Computed values

SnGeO₄ [No. 65] / derived from HSE06, and from the study of self-trapping (r2SCAN, with the carrier's self-interaction removed), with any spin-orbit correction / theoretical band gap, with any spin-orbit shift, less the depth of the self-trapped hole's level 1.63 eV
PbZrO4 [I41/a] / derived from HSE06, and from the study of self-trapping (r2SCAN, with the carrier's self-interaction removed), with any spin-orbit correction / theoretical band gap, with any spin-orbit shift, less the depth of the self-trapped hole's level 1.92 eV